Crystal, Space group, Functional, Result
triclinic Ag3I2Br2, P-1, r2SCAN+rVV10, energy above hull 10 meV/atom; cohesive energy 2.51 eV/atom; states at Fermi level 0.37 per eV per atom; unenhanced Sommerfeld coefficient 6.02 mJ/(mol K²); density 6.30 g/cm³; formation energy with spin-orbit coupling -0.311 eV/atom
orthorhombic SrAlSb, Pnma, r2SCAN+rVV10, energy above hull 99 meV/atom; cohesive energy 3.57 eV/atom; states at Fermi level 0.08 per eV per atom; unenhanced Sommerfeld coefficient 0.57 mJ/(mol K²); density 4.32 g/cm³; formation energy with spin-orbit coupling -0.738 eV/atom
orthorhombic MoPd5, Cmmm, r2SCAN, energy above hull 31 meV/atom; cohesive energy 4.41 eV/atom; states at Fermi level 0.68 per eV per atom; unenhanced Sommerfeld coefficient 9.66 mJ/(mol K²); density 11.64 g/cm³
tetragonal BaMgZn2Al, I-4m2, r2SCAN, energy above hull 24 meV/atom; cohesive energy 2.27 eV/atom; states at Fermi level 0.44 per eV per atom; unenhanced Sommerfeld coefficient 5.20 mJ/(mol K²); density 4.45 g/cm³
orthorhombic YMg6Ni6, Immm, r2SCAN, energy above hull 82 meV/atom; cohesive energy 3.38 eV/atom; states at Fermi level 0.49 per eV per atom; unenhanced Sommerfeld coefficient 15.1 mJ/(mol K²); density 4.92 g/cm³
orthorhombic Ti6Co5, Cmmm, r2SCAN, energy above hull 101 meV/atom; cohesive energy 4.97 eV/atom; states at Fermi level 0.70 per eV per atom; unenhanced Sommerfeld coefficient 18.3 mJ/(mol K²); density 6.26 g/cm³
Y2In3Si2, C2/m, r2SCAN, energy above hull 63 meV/atom; cohesive energy 4.05 eV/atom; states at Fermi level 0.27 per eV per atom; unenhanced Sommerfeld coefficient 4.48 mJ/(mol K²); density 6.15 g/cm³
hexagonal ZrNbRh6, P6_3/mmc, r2SCAN, energy above hull 13 meV/atom; cohesive energy 6.24 eV/atom; states at Fermi level 0.71 per eV per atom; unenhanced Sommerfeld coefficient 13.44 mJ/(mol K²); density 11.25 g/cm³